r2SCAN+U run on manganese iron tantalum oxide Mn2FeTaO6 [R3, No. 146] finished: total spin moment = 5.0 μB/formula unit
HSE06+D3 run on indium iodide InI [Cmcm, No. 63] finished: total spin moment = 0.00 μB/formula unit
DFT (PBE) run on Mn4CP2 [P-62m, No. 189] (remark: another spin order may be lower) finished: total spin moment = 7.11 μB/formula unit
r2SCAN meta-GGA run on calcium zinc silicide CaZnSi [P6_3/mmc, No. 194] finished: total spin moment = 0.00 μB/formula unit